BaCo<sub>2</sub>Ga<sub>9</sub> (space group No. 191) by DFT (PBEsol) → 300 K nanowire resistivity for a square cross section 8 nm on a side 35.8 μΩ cm
Ac<sub>2</sub>Ni<sub>2</sub>Cl (space group No. 187) by DFT (PBEsol) → 300 K nanowire resistivity for a square cross section 8 nm on a side 60.7 μΩ cm
CaCdN (space group No. 129) by DFT (PBEsol) → 300 K nanowire resistivity for a square cross section 8 nm on a side 20.7 μΩ cm
Ti3SnC2 (space group P-3m1) by DFT (PBEsol) → 300 K nanowire resistivity for a square cross section 8 nm on a side 26.0 μΩ cm
CaBeAl<sub>3</sub> (space group No. 107) by DFT (PBEsol) → 300 K nanowire resistivity for a square cross section 8 nm on a side 24.3 μΩ cm
PtIn (space group No. 191) by DFT (PBEsol) → 300 K nanowire resistivity for a square cross section 8 nm on a side 7.0 μΩ cm
KRuAs (space group No. 129) by DFT (PBEsol) → 300 K nanowire resistivity for a square cross section 8 nm on a side 45.8 μΩ cm
KBa<sub>2</sub>Ge<sub>2</sub>Cl (space group No. 65) by DFT (PBEsol) → 300 K nanowire resistivity for a square cross section 8 nm on a side 62.7 μΩ cm
La<sub>2</sub>ThAl (space group No. 63) by DFT (PBEsol) → 300 K nanowire resistivity for a square cross section 8 nm on a side 154.4 μΩ cm
δ-YH2 (space group Fm-3m) by DFT (PBEsol) → 300 K nanowire resistivity for a square cross section 8 nm on a side 23.2 μΩ cm
Ti<sub>2</sub>W<sub>4</sub>Tc (space group No. 139) by DFT (PBEsol) → 300 K nanowire resistivity for a square cross section 8 nm on a side 16.5 μΩ cm
Li2PdF (space group R-3m) by DFT (PBEsol) → 300 K nanowire resistivity for a square cross section 8 nm on a side 10.6 μΩ cm
Li<sub>3</sub>Au (space group No. 225) by DFT (PBEsol) → 300 K nanowire resistivity for a square cross section 8 nm on a side 38.9 μΩ cm
Hf3HgB4 (space group P-6m2) by DFT (PBEsol) → 300 K nanowire resistivity for a square cross section 8 nm on a side 17.0 μΩ cm
TiRuB (space group P-62m) by DFT (PBEsol) → 300 K nanowire resistivity for a square cross section 8 nm on a side 54.0 μΩ cm
LaScGeH (space group No. 139) by DFT (PBEsol) → 300 K nanowire resistivity for a square cross section 8 nm on a side 53.7 μΩ cm
BaNi<sub>2</sub>Ge (space group No. 59) by DFT (PBEsol) → 300 K nanowire resistivity for a square cross section 8 nm on a side 21.8 μΩ cm
LuRh<sub>2</sub>Sn (space group No. 139) by DFT (PBEsol) → 300 K nanowire resistivity for a square cross section 8 nm on a side 9.6 μΩ cm